Task: estimate the rVV10 result for orthorhombic C3H20N4Se10 (space group Fmm2, orthorhombic).
Answer: cell volume V 2321 Å³, number of formula units Z 4 and volume per atom 15.68 Å³

Task: estimate the DFT (PBEsol) result for tetragonal Zr3Pd4As4 (space group I-42m, tetragonal).
Answer: cell volume V (Z = 2) 436.2 Å³

Task: estimate the r²SCAN+rVV10 result for Na5AuBi2 (space group Pmm2).
Answer: cell volume V (16 atoms) 473.4 Å³

Task: estimate the DFT (r2SCAN) result for monoclinic Na3LiHf2O6 (space group C2/m, monoclinic).
Answer: cell volume V 281.5 Å³ and number of atoms in the cell 24

Task: estimate the DFT (r2SCAN) result for rock-salt KBr.
Answer: cell volume V (Z = 4) 288.5 Å³

Q: What does r²SCAN+rVV10 give for trigonal SrCa2P2 (space group P-3m1, trigonal)?
A: The cell volume V is 141.5 Å³ and the number of formula units Z is 1.

Task: estimate the r²SCAN+rVV10 result for trigonal Ba3TeS2 (space group P-3m1, trigonal).
Answer: cell volume V 215.0 Å³ and number of formula units Z 1

Task: estimate the EAM (force field) result for rhombohedral Co2Cu3Al2 (space group R3m, rhombohedral).
Answer: cell volume V (hexagonal axes, Z = 3) 271.6 Å³

Q: What does DFT (PBE) give for trigonal Mg2SnZn3S3Se3 (space group P31m, trigonal)?
A: The cell volume V is 296.7 Å³ and the number of atoms in the cell is 12.

Q: What does DFT (PBEsol) give for rhombohedral Ga5N3P2 (space group R3m, rhombohedral)?
A: The cell volume V (hexagonal axes) is 437.0 Å³, the number of atoms in the cell is 30 and the volume per atom is 14.57 Å³.

Task: estimate the DFT (r2SCAN) result for orthorhombic LiIO4 (space group Pnc2, orthorhombic).
Answer: cell volume V (12 atoms) 132.1 Å³

Task: estimate the DFT (PBE) result for BaSrHf2O6 (space group Pmm2).
Answer: cell volume V 144.1 Å³ and number of formula units Z 1

Q: What does DFT (PBEsol) give for triclinic Hf2Zr2C3 (space group P-1, triclinic) (remark: doubtful: it relaxed to a cell whose proportions differ from the given one's by over 8%)?
A: The cell volume V is 99.76 Å³, the number of formula units Z is 1 and the volume per atom is 14.25 Å³.

Q: What does DFT (r2SCAN) give for Ba3SmRu2O9 (space group P63/mmc)?
A: The cell volume V is 449.4 Å³ and the number of atoms in the cell is 30.

Q: What does hybrid DFT (HSE06) give for CdSc3O (space group Pm-3m)?
A: The cell volume V is 86.76 Å³ and the number of formula units Z is 1.

Task: estimate the r²SCAN+rVV10 result for BaBi4Te4 (space group P-3m1).
Answer: cell volume V 328.9 Å³ and number of formula units Z 1